DFT-PBEsol run on Co4NiPd (space group P-6m2, #187) finished: unit cell volume (Z = 1) = 67.52 Å³
DFT-r2SCAN run on B14BeLi (space group Imma, #74) finished: unit cell volume (64 atoms) = 471.7 Å³
MACE-MPA-0 (machine-learned potential) run on CCr2FeSn (space group P4/mmm, #123) finished: cell volume V (Z = 1) = 60.34 Å³
PET-MAD-S 1.6 (machine-learned potential) run on Al3Ni2 (space group Immm, #71) finished: conventional cell volume = 130.0 Å³, number of atoms in the cell = 10
SevenNet-0 (machine-learned potential) run on SSc3Se (space group P2/m, #10) finished: unit cell volume (10 atoms) = 208.3 Å³, volume per atom = 20.83 Å³
r2SCAN+rVV10 run on BaN2Sn (space group P212121, #19) finished: volume of the unit cell = 290.7 Å³, number of formula units Z = 4
DFT-PBEsol run on AuGaSeTe (space group Cc) finished: conventional cell volume = 427.1 Å³, number of formula units Z = 4, volume per atom = 26.70 Å³
DFT-PBEsol run on SnGe5Si2 (space group I-4) finished: volume of the conventional unit cell = 372.2 Å³, number of formula units Z = 2
DFT-r2SCAN run on Ba3O7Ti2 (space group I4/mmm, #139) finished: unit cell volume (Z = 2) = 342.7 Å³
DFT-r2SCAN run on MoTi4C5 (space group I4/m) finished: unit-cell volume (20 atoms) = 202.2 Å³
PET-OMat-S (machine-learned potential) run on N2VW (space group P3m1, #156) finished: volume of the unit cell = 45.65 Å³, number of atoms in the cell = 4
MACE-MPA-0 (machine-learned potential) run on MgO3Ru (space group R-3, #148) finished: conventional cell volume (hexagonal axes, 30 atoms) = 325.4 Å³
rev-vdW-DF2 run on germanium tetrahydride (GeH4) (space group I-43m, #217) (remark: doubtful: two programs disagree under rev-vdW-DF2) finished: conventional cell volume = 149.5 Å³, number of formula units Z = 2
DFT-r2SCAN run on MoRu (space group Pmma, #51) finished: cell volume V = 58.46 Å³, number of formula units Z = 2, volume per atom = 14.62 Å³
DFT-HSE06 run on CFLaN2 (space group Cmcm, #63) finished: volume of the unit cell (20 atoms) = 265.0 Å³, volume per atom = 13.25 Å³
DFT-PBEsol run on Ga2PSb (space group P-4m2) finished: unit-cell volume = 96.21 Å³, number of formula units Z = 1